r²SCAN run on SrPt4Sb6 (No. 15) finished: mean distance from the Sb site to its 4 nearest neighbours = 2.698 Å